According to r2SCAN, K₃CdPu₂O₉ (space group P3̄m1) has a ΔE_hull of 36 meV/atom, a cohesive energy per atom of 4.63 eV atom⁻¹, a density ρ of 6.31 g cm⁻³ and an E_form (SOC) of -2.328 eV atom⁻¹.

According to r2SCAN+rVV10, TlS (space group R3̄m) has a real permittivity ε′ at 633 nm of 6.6 and an imaginary part of the dielectric function at 633 nm of 8.5.

According to r2SCAN, FePdP (space group Pnma) has a computed bandgap of 0.00 eV.

At the r2SCAN+rVV10 level, Tb2MgNi2 (space group P4/mbm) shows a density ρ of 7.71 g cm⁻³, a ΔE vs. competing phases of 6 meV/atom and a DOS at EF of 0.72 per eV per atom.